Crystal & Space group & Theory & Result \\
\hline
Ca$_4$PtAg$_3$ & Pm, No. 6 & r2SCAN & interband ε2 (3 eV) 5.3; interband ε2 (5 eV) 3.3 \\
CaNiAl3 & Pnma & r2SCAN & interband ε2 (0.5 eV) 58; interband ε2 (0.75 eV) 65; interband ε2 (1 eV) 38; interband ε2 (1.25 eV) 26; interband ε2 (1.5 eV) 22; interband ε2 (2 eV) 19 \\
Ba$_2$AuGaN & P2$_1$/m, No. 11 & r2SCAN+rVV10 & interband ε2 (0.5 eV) 40; interband ε2 (0.75 eV) 21; interband ε2 (1 eV) 14; interband ε2 (1.25 eV) 9.9; interband ε2 (1.5 eV) 6.5; interband ε2 (2 eV) 5.3 \\
Np3Se4 & I-43d & r2SCAN & interband ε2 (3 eV) 4.0; interband ε2 (5 eV) 11 \\